Computed values

L12 Pd3Sn [Pm-3m]; r²SCAN; 4d orbital population per Pd atom (occupied states) 9.4; normalized first moment of the occupied Pd 4d projected density of states about EF -2.61 eV; 5s orbital population per Sn atom (occupied states) 1.4; normalized first moment of the occupied Sn 5s projected density of states about EF -7.37 eV; 5p orbital population per Sn atom (occupied states) 2.4; normalized first moment of the occupied Sn 5p projected density of states about EF -4.12 eV
La3Fe4CmO12 [Pm]; r2SCAN+U; 5d orbital population per La atom (occupied states) 1.2; occupied La 5d band center relative to the valence band maximum -3.02 eV; 4f orbital population per La atom (occupied states) 0.2; occupied La 4f band center relative to the valence band maximum -2.10 eV; 3d orbital population per Fe atom (occupied states) 5.7; occupied Fe 3d band center relative to the valence band maximum -5.52 eV
NbRuGa [P63/mmc]; r²SCAN; 4p orbital population per Ga atom (occupied states) 2.2; normalized first moment of the occupied Ga 4p projected density of states about EF -3.21 eV
tetragonal LaRu2GeP [I4mm]; r²SCAN; 5d orbital population per La atom (occupied states) 2.1; normalized first moment of the occupied La 5d projected density of states about EF -2.96 eV; 4f orbital population per La atom (occupied states) 0.2; normalized first moment of the occupied La 4f projected density of states about EF -2.08 eV; 4d orbital population per Ru atom (occupied states) 7.4; normalized first moment of the occupied Ru 4d projected density of states about EF -2.74 eV
orthorhombic ScZr5Ru6 [Cmmm]; r²SCAN; 3d orbital population per Sc atom (occupied states) 1.8; normalized first moment of the occupied Sc 3d projected density of states about EF -2.30 eV; 4d orbital population per Zr atom (occupied states) 2.9; normalized first moment of the occupied Zr 4d projected density of states about EF -2.76 eV; 4d orbital population per Ru atom (occupied states) 7.4; normalized first moment of the occupied Ru 4d projected density of states about EF -2.52 eV
rhombohedral Li4Np3VSe8 [R-3m]; r²SCAN; 6d orbital population per Np atom (occupied states) 2.1; 5f orbital population per Np atom (occupied states) 4.1; normalized first moment of the occupied Np 5f projected density of states about EF -0.85 eV; 3d orbital population per V atom (occupied states) 3.7; normalized first moment of the occupied V 3d projected density of states about EF -1.03 eV; 4p orbital population per Se atom (occupied states) 4.7
hexagonal Ti2Ir2GaAl [P-6m2]; r²SCAN; 3d orbital population per Ti atom (occupied states) 2.8; normalized first moment of the occupied Ti 3d projected density of states about EF -2.13 eV; 5d orbital population per Ir atom (occupied states) 8.1; normalized first moment of the occupied Ir 5d projected density of states about EF -3.15 eV; 4s orbital population per Ga atom (occupied states) 1.2; normalized first moment of the occupied Ga 4s projected density of states about EF -7.75 eV
triclinic SbO(SO4) [P-1]; r²SCAN; 5s orbital population per Sb atom (occupied states) 1.3; occupied Sb 5s band center relative to the valence band maximum -6.66 eV; 5p orbital population per Sb atom (occupied states) 1.1; occupied Sb 5p band center relative to the valence band maximum -6.40 eV; 3p orbital population per S atom (occupied states) 1.2; occupied S 3p band center relative to the valence band maximum -7.58 eV
orthorhombic Nb4Mo3Re [Pmmm]; r²SCAN; 4d orbital population per Nb atom (occupied states) 4.1; normalized first moment of the occupied Nb 4d projected density of states about EF -2.31 eV; 4d orbital population per Mo atom (occupied states) 5.2; normalized first moment of the occupied Mo 4d projected density of states about EF -2.08 eV; 5d orbital population per Re atom (occupied states) 5.9; normalized first moment of the occupied Re 5d projected density of states about EF -2.57 eV
tetragonal Sr2NiBiN [P4/mmm]; r²SCAN; 2p orbital population per N atom (occupied states) 4.5; normalized first moment of the occupied N 2p projected density of states about EF -3.81 eV
hexagonal Co6NiP4 [P-6m2]; r²SCAN; 3d orbital population per Co atom (occupied states) 8.0; normalized first moment of the occupied Co 3d projected density of states about EF -2.10 eV; 3d orbital population per Ni atom (occupied states) 8.9; normalized first moment of the occupied Ni 3d projected density of states about EF -1.47 eV; 3p orbital population per P atom (occupied states) 3.7; normalized first moment of the occupied P 3p projected density of states about EF -5.46 eV
tetragonal NiPdPtAu [P4mm]; r²SCAN; 3d orbital population per Ni atom (occupied states) 8.6; normalized first moment of the occupied Ni 3d projected density of states about EF -2.30 eV; 4d orbital population per Pd atom (occupied states) 9.4; normalized first moment of the occupied Pd 4d projected density of states about EF -2.73 eV; 5d orbital population per Pt atom (occupied states) 9.1; normalized first moment of the occupied Pt 5d projected density of states about EF -3.25 eV
tetragonal CaMg2Ge [P4/nmm]; r²SCAN; 4s orbital population per Ge atom (occupied states) 1.7; normalized first moment of the occupied Ge 4s projected density of states about EF -8.65 eV; 4p orbital population per Ge atom (occupied states) 4.5; normalized first moment of the occupied Ge 4p projected density of states about EF -2.44 eV
Bi4Te3S3 [R3m]; r2SCAN+rVV10; 6s orbital population per Bi atom (occupied states) 2.0; occupied Bi 6s band center relative to the valence band maximum -10.49 eV; 6p orbital population per Bi atom (occupied states) 2.4; 5s orbital population per Te atom (occupied states) 1.9; occupied Te 5s band center relative to the valence band maximum -10.54 eV; 5p orbital population per Te atom (occupied states) 4.3
triclinic C9H13N4NdO9 [P-1]; r2SCAN+rVV10; 2p orbital population per N atom (occupied states) 3.3; occupied N 2p band center relative to the valence band maximum -4.03 eV; 1s orbital population per H atom (occupied states) 0.4; occupied H 1s band center relative to the valence band maximum -6.80 eV
C16H13Cl [P-1]; r2SCAN+rVV10; 2p orbital population per C atom (occupied states) 3.1; 1s orbital population per H atom (occupied states) 0.7; occupied H 1s band center relative to the valence band maximum -5.92 eV; 3p orbital population per Cl atom (occupied states) 5.1; occupied Cl 3p band center relative to the valence band maximum -3.44 eV
hexagonal Zr2PdGa3 [P6_3/mmc]; r²SCAN; 4d orbital population per Zr atom (occupied states) 3.1; normalized first moment of the occupied Zr 4d projected density of states about EF -1.84 eV; 4d orbital population per Pd atom (occupied states) 9.2; normalized first moment of the occupied Pd 4d projected density of states about EF -3.74 eV; 4s orbital population per Ga atom (occupied states) 1.0; normalized first moment of the occupied Ga 4s projected density of states about EF -7.19 eV
monoclinic PbAcO2I [P2_1/m]; r2SCAN+rVV10; 6s orbital population per Pb atom (occupied states) 1.8; occupied Pb 6s band center relative to the valence band maximum -5.54 eV; 6p orbital population per Pb atom (occupied states) 1.1; occupied Pb 6p band center relative to the valence band maximum -2.42 eV; 6d orbital population per Ac atom (occupied states) 1.3; occupied Ac 6d band center relative to the valence band maximum -2.46 eV
InAl2N3 [Cmc21]; r²SCAN; 5s orbital population per In atom (occupied states) 0.7; occupied In 5s band center relative to the valence band maximum -5.13 eV; 5p orbital population per In atom (occupied states) 0.9; occupied In 5p band center relative to the valence band maximum -2.45 eV; 3p orbital population per Al atom (occupied states) 0.8; occupied Al 3p band center relative to the valence band maximum -2.96 eV
Hg7P4Br6 [P21/c]; r2SCAN+rVV10; 5d orbital population per Hg atom (occupied states) 9.9; occupied Hg 5d band center relative to the valence band maximum -6.12 eV; 3p orbital population per P atom (occupied states) 3.8; 4p orbital population per Br atom (occupied states) 5.7; occupied Br 4p band center relative to the valence band maximum -1.49 eV
D024 HfPd3; r²SCAN; 5d orbital population per Hf atom (occupied states) 2.7; normalized first moment of the occupied Hf 5d projected density of states about EF -3.60 eV; 4d orbital population per Pd atom (occupied states) 9.3; normalized first moment of the occupied Pd 4d projected density of states about EF -3.68 eV
Mn3Fe [I4/mmm]; r²SCAN; 3d orbital population per Mn atom (occupied states) 5.6; normalized first moment of the occupied Mn 3d projected density of states about EF -3.11 eV; 3d orbital population per Fe atom (occupied states) 6.8; normalized first moment of the occupied Fe 3d projected density of states about EF -2.33 eV
orthorhombic Ba3La3Cu6O14 [Fmm2]; r²SCAN; 5p orbital population per Ba atom (occupied states) 5.9; normalized first moment of the occupied Ba 5p projected density of states about EF -11.37 eV; 5d orbital population per La atom (occupied states) 1.2; normalized first moment of the occupied La 5d projected density of states about EF -3.57 eV; 4f orbital population per La atom (occupied states) 0.2; normalized first moment of the occupied La 4f projected density of states about EF -2.42 eV
NiBiSb [Pmn21]; r²SCAN; 3d orbital population per Ni atom (occupied states) 8.9; normalized first moment of the occupied Ni 3d projected density of states about EF -2.25 eV; 6s orbital population per Bi atom (occupied states) 1.9; normalized first moment of the occupied Bi 6s projected density of states about EF -11.11 eV; 6p orbital population per Bi atom (occupied states) 3.2; normalized first moment of the occupied Bi 6p projected density of states about EF -3.11 eV
rhombohedral La2NiAl [R3m]; r²SCAN; 3p orbital population per Al atom (occupied states) 2.1; normalized first moment of the occupied Al 3p projected density of states about EF -1.92 eV
hexagonal CaCo12O19 [P6_3/mmc]; r2SCAN+U; 3d orbital population per Co atom (occupied states) 7.1; occupied Co 3d band center relative to the valence band maximum -2.65 eV; 2p orbital population per O atom (occupied states) 5.0; occupied O 2p band center relative to the valence band maximum -3.73 eV
Zr4RhSi [P4/mcc]; r²SCAN; 4d orbital population per Zr atom (occupied states) 3.0; normalized first moment of the occupied Zr 4d projected density of states about EF -1.61 eV; 4d orbital population per Rh atom (occupied states) 8.3; normalized first moment of the occupied Rh 4d projected density of states about EF -2.98 eV; 3p orbital population per Si atom (occupied states) 3.0; normalized first moment of the occupied Si 3p projected density of states about EF -2.92 eV
tetragonal Pb6(BP4O16)(PO4) [P-4]; r²SCAN; 3p orbital population per P atom (occupied states) 1.1; occupied P 3p band center relative to the valence band maximum -5.10 eV; 2p orbital population per O atom (occupied states) 5.0; occupied O 2p band center relative to the valence band maximum -2.89 eV
monoclinic CoSi [P2_1/c]; r²SCAN; 3d orbital population per Co atom (occupied states) 8.1; normalized first moment of the occupied Co 3d projected density of states about EF -2.56 eV; 3p orbital population per Si atom (occupied states) 2.8; normalized first moment of the occupied Si 3p projected density of states about EF -5.72 eV
orthorhombic CsSnF3 [Pnma]; r²SCAN; 5p orbital population per Cs atom (occupied states) 5.9; occupied Cs 5p band center relative to the valence band maximum -6.70 eV; 5s orbital population per Sn atom (occupied states) 1.6; occupied Sn 5s band center relative to the valence band maximum -3.20 eV; 5p orbital population per Sn atom (occupied states) 1.0; occupied Sn 5p band center relative to the valence band maximum -2.89 eV
C12H8Ca2O6 [P21/c]; r2SCAN+rVV10; 1s orbital population per H atom (occupied states) 0.6; occupied H 1s band center relative to the valence band maximum -5.56 eV; 2p orbital population per C atom (occupied states) 2.7; occupied C 2p band center relative to the valence band maximum -4.87 eV; 2p orbital population per O atom (occupied states) 4.9; occupied O 2p band center relative to the valence band maximum -2.73 eV
orthorhombic ZrSnS3 [Pnma]; r2SCAN+rVV10; 4d orbital population per Zr atom (occupied states) 2.6; 5s orbital population per Sn atom (occupied states) 1.8; occupied Sn 5s band center relative to the valence band maximum -5.10 eV; 5p orbital population per Sn atom (occupied states) 1.7; 3p orbital population per S atom (occupied states) 4.6; occupied S 3p band center relative to the valence band maximum -2.71 eV